Calculated properties

orthorhombic SrH2(100)/tetragonal CaMoO4(001) stack by r2SCAN+rVV10 → interfacial work of separation 1.06 J m-2, minimum interfacial distance 2.38 Å, interface dipole potential -0.49 eV
monoclinic Cu2InBSe4 (space group C2) by r2SCAN0 → calculated E_gap 2.66 eV
monoclinic CrNb2Te4 (space group C2/m) by r2SCAN → calculated band gap including spin-orbit coupling 0.00 eV
hexagonal TiSnSe2 (space group P6_3/mmc) by r2SCAN → Vzz(Se) 5.93 ×10²¹ V/m², ηQ(Se) 0.00
orthorhombic YTa3O9 (space group Pnma) by r2SCAN → CBM effective mass 1.40 m0
orthorhombic Ba3WN4 (space group Pnma) by r2SCAN → ΔE_hull 28 meV per atom, cohesive energy Ec 5.27 eV atom⁻¹, ρ_calc 6.81 g/cm^3, ΔHf (incl. SOC) -1.105 eV atom⁻¹
rhombohedral Hf2GaC (space group R-3m) by PBEsol+SOC → density of states N(E) averaged over approximately EF ± 0.2 eV 0.294 states/eV per atom, mean magnitude of the group velocity on the Fermi surface 5.945 10⁵ m/s
Ruddlesden-Popper Ba2SnO4 (space group I4/mmm), Sb on Sn's site, in the growth that favours it most by r2SCAN with HSE06 band edges → formation energy at the VBM for charge state +1 -3.20 eV, formation energy at the VBM for charge state -1 4.82 eV
hexagonal La3NiFeS7 (space group P6_3) by HSE06 → calculated min. direct gap 2.48 eV
Ca6AuGa5 (space group Cmmm) by r2SCAN → E_f -0.53 eV atom⁻¹
rhombohedral V4Pt (space group R-3m) by PBEsol → lowest optical phonon frequency at Γ (imaginary shown as negative) 151.8 cm^-1, phonon-limited in-plane resistivity ρab at 300 K 30.61 μΩ·cm, c-axis resistivity due to electron-phonon scattering at 300 K 23.27 μΩ·cm, dimensionless electron–phonon coupling λel-ph 0.456, electronic mean free path at T = 300 K 3.813 nm
monoclinic Sr6TiRu2O12 (space group C2/m) by r2SCAN → √⟨u²⟩ per Cartesian component for Sr at 0 K 0.040 Å, √⟨u²⟩ per Cartesian component for Ti at 0 K 0.038 Å, √⟨u²⟩ per Cartesian component for Ru at 0 K 0.029 Å, √⟨u²⟩ per Cartesian component for O at 0 K 0.060 Å
tetragonal SrAm2Ti2O7 (space group I4/mmm) by HSE06 → calculated E_gap 0.66 eV
FeCoRhPt (space group I-4m2) by r2SCAN → 3d-projected electron count per Fe site in the occupied bands 6.5, normalized first moment of the occupied Fe 3d projected density of states about EF -3.46 eV, 3d-projected electron count per Co site in the occupied bands 7.6, normalized first moment of the occupied Co 3d projected density of states about EF -2.95 eV, 4d-projected electron count per Rh site in the occupied bands 8.4, normalized first moment of the occupied Rh 4d projected density of states about EF -2.70 eV
rock-salt CeS by r2SCAN+D3 → spin magnetic moment of Ce 1.01 μ_B [observed: ordered moment = 0.57 μB (cubic, for Ce, 4.2 K)]
Ti2Ni2SnSb (space group I-42d) by r2SCAN → ε1 at 633 nm 20, absorptive part ε2 of the complex permittivity for 633 nm light 21
orthorhombic Mg2PN3 (space group Cmc2_1), vanadium replacing magnesium by r2SCAN with HSE06 band edges → (3+/2+) level's depth below the conduction band minimum 5.03 eV, (2+/1+) level relative to the valence band maximum 0.97 eV, (2+/1+) level's depth below the conduction band minimum 4.09 eV, (1+/0) level relative to the valence band maximum 2.52 eV, (1+/0) level's depth below the conduction band minimum 2.54 eV
tetragonal WMoPt4 (space group P4/mmm) by r2SCAN (remark: metallic, and in good metals electrons carry most of the heat) → Pugh's ratio B/G 2.39, longitudinal acoustic velocity 4.73 km s⁻¹, transverse acoustic velocity 2.45 km s⁻¹, vm 2.75 km s⁻¹, ΘD 330 K, minimum phonon thermal conductivity 0.87 W/m-K
TiNbSe (space group P4/nmm), sheet, 2 layers by r2SCAN+rVV10 → cleaving energy 0.53 J m-2
monoclinic Zr4CoCuP2 (space group Pm) by r2SCAN → elastic constant C44 118 GPa, elastic constant C55 86.8 GPa, elastic constant C66 97.0 GPa, elastic constant C15 -7.0 GPa, elastic constant C25 6.1 GPa, elastic constant C35 -10.3 GPa
trigonal Be3HgZn2Te6 (space group P3m1) by PBEsol → lowest optical phonon frequency at Γ (imaginary shown as negative) 21.61 cm^-1
tetragonal Ca2Ni4RhAs3 (space group P-4m2) by r2SCAN → density of electronic states at εF 0.74 per eV per atom
orthorhombic TaPdB (space group Cmcm) by r2SCAN → ρ × λ (worst axis) 30.8 ×10⁻¹⁶ Ω m²
tetragonal Sc4RuAl3 (space group P4/mmm) by r2SCAN with the coupling to phonons → Sommerfeld constant from r2SCAN with any spin-orbit coupling correction included 7.77 mJ/(mol K²)
melt-quenched amorphous Se-Ge-Sb-Te (25 at.% Ge, 14 at.% Sb and 6 at.% Te, balance Se) by r2SCAN+rVV10 (remark: a learned potential made the glass) → harmonic phonon specific heat at 100 K 0.207 kJ/(kg K), harmonic phonon specific heat at 150 K 0.244 kJ/(kg K), harmonic phonon specific heat at 200 K 0.261 kJ/(kg K), harmonic phonon specific heat at 250 K 0.270 kJ/(kg K), harmonic phonon specific heat at 300 K 0.276 kJ/(kg K), harmonic phonon specific heat at 400 K 0.281 kJ/(kg K)
DyAgTe2 (space group P-421m) by r2SCAN + SOC (remark: The undoped crystal's own electrons and holes change the coefficient by 10 μV/K or more up to 10¹⁸ per cm³ at 900 K, and the second set's often at heavier doping and lower temperature too. Those values hang on the gap, and on giving electrons and holes the same relaxation time. r2SCAN usually makes a gap too narrow. In the DFT code and without spin-orbit coupling, HSE06 gives these bands a gap of 1.42 eV) → undoped a-axis Seebeck coefficient at 600 K 390 μV/K, undoped a-axis Seebeck coefficient at 900 K 275 μV/K, intrinsic Scc(600 K) -231 μV/K, intrinsic Scc(900 K) -198 μV/K
Zn3Ga5 (space group R-3m) by r2SCAN → calculated E_gap 0.00 eV
trigonal LiTi6Nb12C15S6 (space group P-31m) by r2SCAN → calculated E_gap 0.00 eV
La2IrPd3Si4 (space group P-4m2) by r2SCAN → Im ε_inter at ħω = 3 eV 8.9, Im ε_inter at ħω = 5 eV 7.8
tetragonal CaPbN2 (space group P-4m2), non-spin-polarized by r2SCAN → shear modulus 22.1 GPa, modulus of elasticity 61.5 GPa
Pmn21 Cu2HgSiSe4(110) on R3m MoS2(0001) by r2SCAN+rVV10 → interfacial work of separation 0.24 J m-2, minimum interfacial distance 3.20 Å, interface dipole potential -0.10 eV
orthorhombic LaPdZn2 (space group Cmcm) by r2SCAN → cell volume per atom 19.9 Å³/atom